{"formula": "BeSiN2", "sg": "P41212", "xc": "DFT (r2SCAN)", "magnetic moment [μB/formula unit]": 0.00}
{"formula": "Cu₁₆Mg₆Si₇", "sg": "Fm3̄m, No. 225", "xc": "DFT (PBEsol)", "magnetic moment [μB/formula unit]": 0.00}